compound & space group & functional & result \\
\hline
MgZn$_{3}$O$_{4}$ & Cm & r²SCAN & bandgap temperature coefficient dE_g/dT at 300 K -0.45 meV/K; zero-point renormalisation (ZPR) of E$_{g}$ -299 meV; E$_{g}$(300 K) − E$_{g}$(static lattice) -372 meV; change in band gap from 0 to 300 K -73 meV; mean ε$_{∞}$ 3.80 \\
Al$_{2}$SbAs & I$\bar{4}$2d & r²SCAN & bandgap temperature coefficient dE_g/dT at 300 K -0.32 meV/K; zero-point renormalisation (ZPR) of E$_{g}$ -55 meV; E$_{g}$(300 K) − E$_{g}$(static lattice) -123 meV; change in band gap from 0 to 300 K -68 meV; mean ε$_{∞}$ 9.40 \\
BaSr$_{2}$O$_{3}$ & P$\bar{3}$m1 & r²SCAN & explicit (electron-phonon) part of the temperature derivative of the energy gap at 300 K -0.46 meV/K; electron-phonon zero-point renormalization of the band gap (fixed lattice) -370 meV; fixed-lattice el-ph ΔE$_{g}$(300 K) including ZPR -427 meV \\
zircon (ZrSiO$_{4}$) & - & r²SCAN & explicit (electron-phonon) part of the temperature derivative of the energy gap at 300 K -0.54 meV/K; electron-phonon zero-point renormalization of the band gap (fixed lattice) -630 meV; fixed-lattice el-ph ΔE$_{g}$(300 K) including ZPR -703 meV \\
Cu$_{2}$CdSiTe$_{2}$Se$_{2}$ & Fmm2 & r²SCAN & dE_g/dT due to thermal expansion at 300 K -0.06 meV/K; thermal-expansion term of the zero-point band-gap renormalisation -12 meV; lattice-expansion term of the band-gap renormalisation at 300 K -21 meV \\
orthorhombic lanthanum rhodate & - & r²SCAN & explicit (electron-phonon) part of the temperature derivative of the energy gap at 300 K -0.38 meV/K; electron-phonon zero-point renormalization of the band gap (fixed lattice) -161 meV; fixed-lattice el-ph ΔE$_{g}$(300 K) including ZPR -230 meV \\
Ca2GeO4 & Pnma & r²SCAN & explicit (electron-phonon) part of the temperature derivative of the energy gap at 300 K -0.82 meV/K; electron-phonon zero-point renormalization of the band gap (fixed lattice) -565 meV; fixed-lattice el-ph ΔE$_{g}$(300 K) including ZPR -694 meV \\